Formula	Space group	Method	Unit cell volume [Å³]	Number of formula units Z
CoTiNi2Ge4	Pm	PET-OMAD-S (machine-learned potential)	111.3	1